Computed values

Within r²SCAN, Y3Co4Al12 [P63/mmc] is found to have a reflectance at a wavelength of 450 nm of 52 %, a reflectance at a wavelength of 550 nm of 52 %, a reflectance at a wavelength of 633 nm of 55 % and a reflectance at a wavelength of 650 nm of 55 %.

Within PET-MAD-S 1.6+D3(BJ) (machine-learned potential), LiTaRuSn [F$\bar{4}$3m, #216] is found to have a cell volume per atom of 15.2 A^3/atom.

KSrPS4 [Pnma] was studied in r2SCAN+rVV10, where its pressure derivative of the band gap equals -71.4 meV/GPa, its calculated band gap volume deformation potential equals 1.61 eV, its calculated change in the smallest direct energy gap per unit volumetric strain equals 1.76 eV and its inverse volume compressibility equals 22.6 GPa.

Li$_2$FeRh$_3$O$_8$ [R$\bar{3}$m, #166] was studied in r2SCAN+U, where its electron occupation of the 3d subshell per iron atom equals 5.7, its occupied Fe 3d band center relative to the Fermi level equals -6.15 eV, its electron occupation of the 4d subshell per rhodium atom equals 7.1, its occupied Rh 4d band center relative to the Fermi level equals -2.80 eV, its electron occupation of the 2p subshell per oxygen atom equals 4.9 and its occupied O 2p band center relative to the Fermi level equals -3.87 eV.

Within r²SCAN, AuAlS$_2$ [P6$_3$/mmc, #194] is found to have a highest phonon frequency ω$_{max}$ of 504 1/cm, a first moment of the normalized phonon density of states of 242 1/cm, a Debye temperature Θ$_D$ based on the mean phonon frequency ⟨ω⟩ of 465 K, a largest phonon band gap of 0 1/cm, an energy of zero-point lattice vibrations of 45.1 meV/atom and a constant-volume specific heat capacity at 298 K of 0.302 J g⁻¹ K⁻¹.

Within r2SCAN with HSE06 band edges, a native H interstitial in tetragonal potassium borohydride is found to have a trap level E$_t$ − E$_v$ (+1/0) of 4.07 eV, a trap depth E$_c$ − E$_t$ (+1/0) of 3.33 eV, a trap level E$_t$ − E$_v$ (0/-1) of 4.43 eV and a trap depth E$_c$ − E$_t$ (0/-1) of 2.97 eV.

Within HSE06, a C–S defect pair ($\mathrm{C_{O}}$–$\mathrm{S_{O}}$) in monoclinic gallium oxide (remark: at or just beyond a band edge in HSE06) is found to have a trap level E$_t$ − E$_v$ (0/-2) of 4.42 eV and a trap depth E$_c$ − E$_t$ (0/-2) of -0.23 eV.

InGa$_2$Sb$_3$ [I$\bar{4}$m2, #119] (at a pressure of 3 GPa) was studied in r²SCAN, where its volume change equals -5.166 %.